Simulation summary

At the r²SCAN with HSE06 band edges level, Co at the Zn position in Zn2WO4 [C2/c] shows a zero phonon line (hole capture at charge -1) of 1.09 eV, a relaxation energy (hole capture at charge -1) of 0.80 eV, a mean phonon energy (hole capture at charge -1) of 20 meV and a classical barrier to nonradiative capture (hole capture at charge -1) of 0.03 eV.

According to r²SCAN+rVV10 with HSE06 band edges, Te at the Sb position in antimony sulfide [C2/m] (4i Wyckoff site with reduced coordinates (0.01, 0, 0.29)) has a zero phonon line (hole capture at charge -3) of 1.12 eV, a relaxation energy (hole capture at charge -3) of 0.31 eV, a mean phonon energy (hole capture at charge -3) of 22 meV, a lower bound on the Huang Rhys factor (hole capture at charge -3) of 14.2, a classical barrier to nonradiative capture (hole capture at charge -3) of 0.53 eV and an emission peak if radiative (hole capture at charge -3) of 0.81 eV.

At the r²SCAN+rVV10 with HSE06 band edges level, P at the Se position in monoclinic arsenic selenide [P21/c] (Wyck. 4e, frac. coords [0.13, 0.62, 0.6]) (remark: further charges may be stable) shows a zero phonon line (electron capture at charge 0) of 1.21 eV, a relaxation energy (electron capture at charge 0) of 0.57 eV, a mean phonon energy (electron capture at charge 0) of 10 meV, a lower bound on the Huang Rhys factor (electron capture at charge 0) of 55.1, a classical barrier to nonradiative capture (electron capture at charge 0) of 0.18 eV and an emission peak if radiative (electron capture at charge 0) of 0.64 eV.

At the r²SCAN with HSE06 band edges level, a Si monovacancy in BaY2Si2O7F2 [P-1] (2i Wyckoff site with reduced coordinates (0.27, 0.93, 0.22)) (remark: further charges may be stable) shows a zero phonon line (hole capture at charge -4) of 3.52 eV, a relaxation energy (hole capture at charge -4) of 1.06 eV, a mean phonon energy (hole capture at charge -4) of 44 meV, a lower bound on the Huang Rhys factor (hole capture at charge -4) of 24.0, a classical barrier to nonradiative capture (hole capture at charge -4) of 1.42 eV and an emission peak if radiative (hole capture at charge -4) of 2.45 eV.

According to r²SCAN with HSE06 band edges, a vanadium interstitial in zircon-type yttrium orthovanadate (remark: further charges may be stable) has a zero phonon line (electron capture at charge +3) of 2.39 eV, a relaxation energy (electron capture at charge +3) of 0.63 eV, a mean phonon energy (electron capture at charge +3) of 70 meV, a lower bound on the Huang Rhys factor (electron capture at charge +3) of 9.0 and an emission peak if radiative (electron capture at charge +3) of 1.77 eV.

At the r²SCAN with HSE06 band edges level, Zr on La's site in cubic La2O3 [Ia-3] (site 8a at 0 0 0) shows a zero phonon line (hole capture at charge 0) of 4.37 eV, a relaxation energy (hole capture at charge 0) of 0.83 eV, a mean phonon energy (hole capture at charge 0) of 47 meV, a lower bound on the Huang Rhys factor (hole capture at charge 0) of 17.8 and an emission peak if radiative (hole capture at charge 0) of 3.54 eV.

At the r²SCAN with HSE06 band edges level, an Al monovacancy in kyanite-type Al2GeO5 (2i Wyckoff site with reduced coordinates (0.04, 0.32, 0.3)) (remark: further charges may be stable) shows a zero phonon line (electron capture at charge -2) of 2.66 eV, a relaxation energy (electron capture at charge -2) of 1.38 eV, a mean phonon energy (electron capture at charge -2) of 71 meV, a lower bound on the Huang Rhys factor (electron capture at charge -2) of 19.3, a classical barrier to nonradiative capture (electron capture at charge -2) of 0.30 eV and an emission peak if radiative (electron capture at charge -2) of 1.28 eV.

According to DD-RSH-CAM, Pt at the Zr position in polar orthorhombic zirconium dioxide has a zero phonon line (hole capture at charge -1) of 3.31 eV, a relaxation energy (hole capture at charge -1) of 1.71 eV, a mean phonon energy (hole capture at charge -1) of 49 meV, a lower bound on the Huang Rhys factor (hole capture at charge -1) of 34.8, a classical barrier to nonradiative capture (hole capture at charge -1) of 0.37 eV and an emission peak if radiative (hole capture at charge -1) of 1.60 eV.

According to r²SCAN with HSE06 band edges, a Lu monovacancy in Na2LuMoO4(PO4) [Ibca] (remark: further charges may be stable) has a zero phonon line (electron capture at charge -2) of 2.68 eV, a relaxation energy (electron capture at charge -2) of 1.18 eV, a mean phonon energy (electron capture at charge -2) of 82 meV, a lower bound on the Huang Rhys factor (electron capture at charge -2) of 14.5, a classical barrier to nonradiative capture (electron capture at charge -2) of 0.47 eV and an emission peak if radiative (electron capture at charge -2) of 1.50 eV.

At the r²SCAN with HSE06 band edges level, Al on Ti's site in LiNbO3-type ZnTiO3 [R3c] (remark: further charges may be stable) shows a zero phonon line (electron capture at charge 0) of 3.93 eV, a relaxation energy (electron capture at charge 0) of 0.98 eV, a mean phonon energy (electron capture at charge 0) of 56 meV, a lower bound on the Huang Rhys factor (electron capture at charge 0) of 17.4, a classical barrier to nonradiative capture (electron capture at charge 0) of 2.24 eV and an emission peak if radiative (electron capture at charge 0) of 2.96 eV.

According to r²SCAN with HSE06 band edges, Mg at the La position in tetragonal lanthanum oxyfluoride (remark: further charges may be stable) has a zero phonon line (electron capture at charge 0) of 5.10 eV, a relaxation energy (electron capture at charge 0) of 1.57 eV, a mean phonon energy (electron capture at charge 0) of 50 meV, a lower bound on the Huang Rhys factor (electron capture at charge 0) of 31.4, a classical barrier to nonradiative capture (electron capture at charge 0) of 1.99 eV and an emission peak if radiative (electron capture at charge 0) of 3.53 eV.

At the r²SCAN+rVV10 with HSE06 band edges level, a B interstitial in h-boron nitride shows a zero phonon line (electron capture at charge +3) of 3.45 eV and an emission width at 300 K (electron capture at charge +3) of 0.66 eV.